Calculated properties

* Cu2PS4 (I-42m, no. 121), (001) biaxial strain, ε = +1.2%: r²SCAN+D3(BJ)-ATM volume 19.0 Å³ per atom
* Mg2WSe5 (P1): r²SCAN+rVV10 density 5.78 g/cm³, energy above competing phases 63 meV/atom, cohesive energy 4.10 eV/atom
* SrMgAsBr (P4/nmm, no. 129), using the BaMgAsBr cell parameters: HSE06 hybrid DFT theoretical band gap 1.72 eV
* Cu2ZnO4 (I41/amd, no. 141), electron transport: r²SCAN+SOC (remark: The undoped crystal's own electrons and holes change the coefficient by 10 μV/K or more up to 10¹⁹ per cm³ at 600 K and up to 10²⁰ at 900 K, and the second set's often at heavier doping and lower temperature too. Those values hang on the gap, and on giving electrons and holes the same relaxation time. r2SCAN usually makes a gap too narrow. HSE06 gives these bands a gap of 2.26 eV) highest power factor over relaxation time (300 K) 27 ×10¹⁰ W/(m K² s), highest power factor over relaxation time (600 K) 66 ×10¹⁰ W/(m K² s), highest power factor over relaxation time (900 K) 93 ×10¹⁰ W/(m K² s)
* Ca2AlVO6 (Fm-3m, no. 225): HSE06 hybrid DFT theoretical band gap 2.59 eV
* Mn2PtPdNi2 (P4/mmm, no. 123), under an applied pressure of 4 GPa: GGA-PBEsol volume 12.7 Å³ per atom
* CaTi4Ir5 (P4/mmm): r2SCAN meta-GGA volume 15.8 Å³ per atom
* AgAlBr4 (P-42c): HSE06 hybrid DFT theoretical least direct gap 4.56 eV, theoretical band gap with spin-orbit coupling 4.35 eV
* Zn8S6TeSe (Pm, no. 6): r2SCAN meta-GGA onset of strong absorption (10 per μm) 3.668 eV, reflectance at 589 nm 19.95 %, refractive index at 589 nm 2.614, extinction coefficient at 589 nm 0.035, refractive index at 193 nm 2.595, extinction coefficient at 193 nm 2.483
* MoTe2 monolayer/Hf(10-10): r²SCAN+rVV10 unrelaxed work of separation 1.73 J/m², spacing 2.41 Å, work function of the contact 4.00 eV, change of vacuum level on adding the sheet 0.398 eV
* NaHgPO4 (Cmcm, no. 63): r2SCAN meta-GGA bulk over shear modulus 2.14, longitudinal sound speed 4.58 km/s, transverse sound speed 2.46 km/s, mean sound speed 2.75 km/s, Debye temperature 350 K, minimum lattice thermal conductivity 0.97 W/(m K)
* Mg4TiN4 (P-1, no. 2), Mg_Ti defect: r²SCAN with HSE06 band edges (remark: further charges may be stable) emission width at 300 K (hole capture at charge -2) 0.45 eV
* C10H8CdN6S2 (Cmce), P on N's site, site 16g at 0.17 0.08 0.15, in equilibrium with the phases into which the crystal would decompose: r²SCAN+rVV10 with HSE06 band edges formation energy with Fermi level in mid gap 2.78 eV
* CaHfBr6 (P-31m, no. 162): r²SCAN+rVV10 energy above hull 43 meV/atom, cohesive energy 4.02 eV/atom, density 4.27 g/cm³, formation energy with spin-orbit coupling -1.797 eV/atom
* Mg5Pt6Sb (Immm, no. 71): r2SCAN meta-GGA width of hyperbolic range 0.00 eV, mean interband ε2 from 800 to 2500 nm 42
* LaV3O9 (P21/m, no. 11), Cr_V defect, Wyckoff position 4f (0.44, 0.57, 0.3): r²SCAN with HSE06 band edges emission width at 300 K (electron capture at charge +1) 0.63 eV
* β-Si3N4, H_i-O_N: HSE06 hybrid DFT (remark: the host may rearrange around O_N–H_i(-4); some electrons of O_N–H_i(-4) may be the host's own; O_N–H_i(-4) may not be converged) transition level above valence band (-2/-4) 5.45 eV, transition level below conduction band (-2/-4) 0.33 eV
* Sb2S3 (P21/c, no. 14): r²SCAN and r²SCAN+rVV10 static permittivity 14.5 [experiment: Sb2S3 (stibnite, Pnma): static permittivity = 180 (along c, 298 K, eps33, at 1 kHz)]
* Sc4Au2ZnGa (R-3m, no. 166): r2SCAN meta-GGA theoretical band gap 0.00 eV
* PtGeSe (Pca21): r2SCAN meta-GGA (remark: signs depend on the cell's orientation) Pockels coefficient (r23) -0.92 pm/V, Pockels coefficient (r33) -0.72 pm/V, Pockels coefficient (r51) 0.44 pm/V, Pockels coefficient (r13) 0.23 pm/V, Pockels coefficient (r42) -0.22 pm/V
* Sr2CuAgP2 (P-6m2): r2SCAN meta-GGA electron mass (in the ab plane) 0.55 m_e, electron mass (along c) 3.3 m_e
* VCrMn2 (P4/mmm, no. 123): r²SCAN+SOC orbital moments (spins along c, V) -0.022 μB, orbital moments (spins along a, V) -0.021 μB
* Bi2MgTiO6 (R3): r²SCAN with the gap of HSE06, with independent particles highest principal refractive index at 450 nm 2.52
* SiC (P3m1, no. 156), (11-20) biaxial strain, ε = +1%: evGW0@r²SCAN theoretical smallest direct gap 3.986 eV [experiment: unstrained SiC (cubic, F-43m): smallest direct gap = 6.0 eV (300 K)]